Computed values

hexagonal NiCu in P-6m2 by r2SCAN (remark: the magnetic order is undecided) → maximum local moment m_max 0.44 μB, μ_0M_s 0.00 T, spin polarization ratio at the Fermi energy (absolute value) 0.00 %, energy gain of the FM state over the most stable alternative spin configuration -4 meV per magnetic atom
Co8Fe4SiGe3 in Pm-3m by PBEsol → DOS within ~0.4 eV of EF 0.883 states/eV per atom, maximum spin magnetic moment on a single atom 2.794 μB, alloy formation enthalpy from the Pm-3m parent compounds Co₂FeSi and Co₂FeGe 0.338 meV atom⁻¹
monoclinic CdPb₂SnTe₄ in P2/m by r2SCAN → lowest optical phonon frequency at Γ (imaginary shown as negative) 18.13 cm-1
orthorhombic NbPtZn in Immm by r2SCAN → ε2^inter(3 eV) 19, ε2^inter(5 eV) 12
monoclinic RbTaO₃, O vacancy by r²SCAN, against HSE06's band edges → oxygen vacancy donor level below the conduction band minimum 1.09 eV, deepest defect energy level (above the VBM or below the CBM, whichever is closer) 1.43 eV
orthorhombic CdSb₂ in Pna2₁ by HSE06 → theoretical direct gap Eg^dir 1.24 eV, theoretical energy gap including spin-orbit interaction 1.20 eV, theoretical minimum direct band gap with spin-orbit coupling 1.20 eV
rhombohedral Zr₂Co₃Ni in R-3m, +1.5% (10-10) biaxial strain by HSE06 → DOS within ~0.2 eV of EF 0.832 states/eV per atom, strain energy Es 5.416 meV atom⁻¹, mean in-plane stress σ∥ (positive = tensile) 4.231 GPa
orthorhombic SrV₂O₆ in Pnma, p-type transport by HSE06 + SOC (remark: The holes are so heavy that they may hop rather than move in bands, which the calculation assumes) → thermopower at 600 K for a doping level of 1e+18 cm⁻³ 849 μV K⁻¹, thermopower at 600 K for a doping level of 1e+19 cm⁻³ 651 μV K⁻¹, thermopower at 600 K for a doping level of 1e+20 cm⁻³ 453 μV K⁻¹, thermopower at 600 K for a doping level of 1e+21 cm⁻³ 258 μV K⁻¹